DFT results

We ran DFT-r2SCAN on cubic Ni₂₁B₆Sb₂ in Fm3̄m and found that its net spin moment with SOC is 1.04 μB per formula unit.
When a slab cut parallel to the (101̄0) plane of RuCoCu (~9 Å thick, outermost Cu replaced by Pt) is calculated with HISS, the density of states within about 0.2 eV of the Fermi energy is 0.329 states/eV per atom, the spin polarisation of the electronic states near the Fermi level is -10.08 % and the maximum local spin moment is 2.349 Bohr magnetons.